Computed values

Task: estimate the r2SCAN+rVV10 result for cubic Ca3PI3 [I4132].
Answer: enthalpy of formation -1.8 eV/atom

Task: estimate the r2SCAN+SOC result for monoclinic Sc4PAsBiSb [P2/m].
Answer: calculated band gap 0.0 eV

Task: estimate the r²SCAN result for ZrAuAl2 [Cmcm].
Answer: enthalpy of formation -0.6 eV/atom

Q: What does r²SCAN give for rhombohedral CoIrTe6 [R-3]?
A: The reflectance (λ = 450 nm) is 57 %, the reflectance (λ = 550 nm) is 61 %, the reflectance (λ = 633 nm) is 59 % and the reflectance (λ = 650 nm) is 58 %.